DFT (PBEsol) gives W₃TiSi₂C₆ in P31m a cell volume (Z = 1) of 143.5 Å³.